Simulation summary

InTaSe2 (#187); r²SCAN; σ_abs/V for a small spherical nanoparticle in water at λ = 400–700 nm 14 μm²/μm³; σ_abs/V for a small spherical nanoparticle in water at λ = 700–1350 nm 8.6 μm²/μm³
Ag2AuZn2 (#71); r²SCAN; σ_abs/V for a small spherical nanoparticle in water at λ = 400–700 nm 18 μm²/μm³; σ_abs/V for a small spherical nanoparticle in water at λ = 700–1350 nm 2.5 μm²/μm³
Sc2PdPt9 (#123); r²SCAN; σ_abs/V for a small spherical nanoparticle in water at λ = 400–700 nm 12 μm²/μm³; σ_abs/V for a small spherical nanoparticle in water at λ = 700–1350 nm 4.2 μm²/μm³
CaLa (P-3m1); r²SCAN; σ_abs/V for a small spherical nanoparticle in water at λ = 400–700 nm 26 μm²/μm³; σ_abs/V for a small spherical nanoparticle in water at λ = 700–1350 nm 5.8 μm²/μm³
TaPd6Te (#123); r²SCAN; σ_abs/V for a small spherical nanoparticle in water at λ = 400–700 nm 11 μm²/μm³; σ_abs/V for a small spherical nanoparticle in water at λ = 700–1350 nm 4.2 μm²/μm³
NbRhPt4 (#65); r²SCAN; σ_abs/V for a small spherical nanoparticle in water at λ = 400–700 nm 8.1 μm²/μm³; σ_abs/V for a small spherical nanoparticle in water at λ = 700–1350 nm 3.3 μm²/μm³
Nb2Ga5 (#127); r²SCAN; σ_abs/V for a small spherical nanoparticle in water at λ = 400–700 nm 12 μm²/μm³; σ_abs/V for a small spherical nanoparticle in water at λ = 700–1350 nm 3.9 μm²/μm³
Ti2SbP (P63/mmc); r²SCAN; σ_abs/V for a small spherical nanoparticle in water at λ = 400–700 nm 12 μm²/μm³; σ_abs/V for a small spherical nanoparticle in water at λ = 700–1350 nm 5.6 μm²/μm³
Pd2Pt6Al (#136); r²SCAN; σ_abs/V for a small spherical nanoparticle in water at λ = 400–700 nm 14 μm²/μm³; σ_abs/V for a small spherical nanoparticle in water at λ = 700–1350 nm 2.7 μm²/μm³
IrTe2 (#164); r2SCAN+rVV10; σ_abs/V for a small spherical nanoparticle in water at λ = 400–700 nm 14 μm²/μm³; σ_abs/V for a small spherical nanoparticle in water at λ = 700–1350 nm 7.8 μm²/μm³
TaPtS5 (#63); r2SCAN+rVV10; σ_abs/V for a small spherical nanoparticle in water at λ = 400–700 nm 11 μm²/μm³; σ_abs/V for a small spherical nanoparticle in water at λ = 700–1350 nm 6.0 μm²/μm³
Li2InSn (Pmmn); r²SCAN; σ_abs/V for a small spherical nanoparticle in water at λ = 400–700 nm 13 μm²/μm³; σ_abs/V for a small spherical nanoparticle in water at λ = 700–1350 nm 3.6 μm²/μm³